Computed values

When LaTcO4Cl (space group C2/m) is calculated with r2SCAN, the energy of formation is -2.34 eV/atom. When Au₅SnGe (space group No. 123) is calculated with r2SCAN, the width of hyperbolic range is 0.00 eV and the mean interband ε2 from 800 to 2500 nm is 42. When Fe on Mg's site in β-MgMoO4 (space group C2/m) (site 4i at 0.2 0 0.36) is calculated with r²SCAN with HSE06 band edges, the zero phonon line (hole capture at charge 0) is 2.93 eV, the relaxation energy (hole capture at charge 0) is 0.62 eV, the mean phonon energy (hole capture at charge 0) is 93 meV, the lower bound on the Huang Rhys factor (hole capture at charge 0) is 6.7 and the emission peak if radiative (hole capture at charge 0) is 2.31 eV. When HfZrAu₂Ga₂ (space group No. 187) is calculated with r2SCAN, the quadrupole coupling size (Zr) is 21.1 MHz, the highest NQR line (Zr) is 6.34 MHz, the field gradient Vzz (Ga) is 6.75 ×10²¹ V/m², the field gradient's asymmetry (Ga) is 0.00, the quadrupole coupling size (Ga) is 27.9 MHz and the highest NQR line (Ga) is 14.0 MHz. We ran LAK on orthorhombic barium orthosilicate (at the r2SCAN geometry) and found that its calculated band gap is 5.48 eV. When BaAuSn (space group No. 44) is calculated with r2SCAN, the absorption of a small sphere in water (400 to 700 nm) is 15 μm²/μm³ and the absorption of a small sphere in water (700 to 1350 nm) is 4.4 μm²/μm³. When CaSc2GaO (space group P4/mmm) is calculated with r2SCAN, the interband ε2 (3 eV) is 11 and the interband ε2 (5 eV) is 4.3. When conduction electrons in SrCaZnAs₂ (space group No. 36) is calculated with r²SCAN+SOC (remark: The undoped crystal's own electrons and holes change the coefficient by 10 μV/K or more up to 10¹⁸ per cm³ at 900 K, and the second set's often at heavier doping and lower temperature too. Those values hang on the gap, and on giving electrons and holes the same relaxation time. r2SCAN usually makes a gap too narrow. HSE06 gives these bands a gap of 1.24 eV), the Seebeck coefficient at 300 K (doping 1e+18 per cm³) is -397 μV/K, the Seebeck coefficient at 300 K (doping 1e+19 per cm³) is -208 μV/K and the Seebeck coefficient at 300 K (doping 1e+20 per cm³) is -74 μV/K. We ran r²SCAN+U shifted to the HSE06 gap on FeOsO4 (space group I41md) and found that its calculated onset above band gap is 0.23 eV, its onset of direct absorption at 10 per μm is 2.03 eV, its direct absorption at 589 nm is 15 per μm and its efficiency of an ideal solar cell 0.5 μm thick by direct absorption is 26.2 %. When the (10-10) Fe₂Co₃Ge surface (space group No. 164) (6.9 Å thick film) is calculated with HSE06 (remark: doubtful: it includes the strain energy of another functional's geometry), the surface energy is 2.35 J/m2. When vanadium disulfide (space group No. 186) is calculated with rVV10 (remark: not the ground state; doubtful), the lowest optical phonon at the zone centre (negative if imaginary) is 28.90 cm⁻¹. When Rb₂BaBr₄ (space group No. 122) is calculated with r²SCAN+rVV10, the calculated least direct gap is 5.06 eV.